Compound	Symmetry	Theory	D_calc [g/cc]	Energy above the lowest-energy combination of other phases [meV per atom]	Cohesive energy of the solid [eV/atom]	Total DOS at the Fermi energy [per eV per atom]
KNa₂Li₂Bi₄	I4/mmm	r²SCAN+rVV10	6.48	37	2.28	0.29